[r2SCAN] Y6Al2N (Fm-3m): volumetric mass density = 4.511 g/cm3, average distance from each atom to its closest neighbor = 2.583 Å, unit-cell edge length a = 9.603 Å, ⟨d⟩ from the N site to its 6 NNs = 2.351 Å
[r²SCAN+rVV10] rock-salt LiBr (Fm-3m): volumetric mass density = 3.58 g/cm3, energy relative to the most stable decomposition products = -927 meV per atom, E_coh = 3.29 eV/atom; vs experiment: density = 3464 kg/m³ (298 K), cohesive energy = 622.48 kJ/mol (298 K)
[r2SCAN] orthorhombic Sc-Zn compound Sc2Zn (Pnma, No. 62): volumetric mass density = 4.21 g/cm3, energy relative to the most stable decomposition products = -24 meV per atom, E_coh = 3.47 eV/atom, density of states at the Fermi level = 0.37 per eV per atom
[rev-vdW-DF2] rhombohedral magnesium indium nitride MgIn2N2 (R-3m, No. 166): volumetric mass density = 6.37 g/cm3, energy relative to the most stable decomposition products = 30 meV per atom
[r2SCAN] monoclinic PbGeSi6 (Cm, No. 8): volumetric mass density = 4.140 g/cm3, average distance from each atom to its closest neighbor = 2.394 Å, unit-cell edge length a = 13.24 Å, unit-cell edge length b = 3.981 Å, lattice constant c = 6.927 Å, β (conventional cell) = 99.84 deg
[r2SCAN] tetragonal Pd-Ag compound PdAg3 (I4/mmm, No. 139): volumetric mass density = 10.76 g/cm3, average distance from each atom to its closest neighbor = 2.850 Å, unit-cell edge length a = 4.088 Å, lattice constant c = 7.946 Å, shortest Pd–X distance (X any atom) = 2.850 Å
[r²SCAN+U] monoclinic iron titanium oxide Fe8Ti3O16 (P2/m, No. 10): volumetric mass density = 4.58 g/cm3, energy relative to the most stable decomposition products = 121 meV per atom
[rev-vdW-DF2] orthorhombic thulium telluride TmTe5 (Cmcm, No. 63): volumetric mass density = 6.43 g/cm3, energy relative to the most stable decomposition products = 89 meV per atom, density of states at the Fermi level = 0.31 per eV per atom
[r2SCAN] triclinic Y2Ge2O7 (yttrium pyrogermanate) (P-1, No. 2): volumetric mass density = 5.12 g/cm3, energy relative to the most stable decomposition products = 66 meV per atom, E_coh = 6.05 eV/atom
[r²SCAN+rVV10] monoclinic indium tin oxide In3SnO6 (C2, No. 5), no spin: volumetric mass density = 6.99 g/cm3, E_coh = 4.64 eV/atom
[r2SCAN] CuSc2O4 (P21/c): volumetric mass density = 4.66 g/cm3, energy relative to the most stable decomposition products = 62 meV per atom, E_coh = 6.24 eV/atom
[r2SCAN] monoclinic silver vanadium oxide AgV3O8 (C2/m, No. 12) (remark: elastically unstable): volumetric mass density = 3.86 g/cm3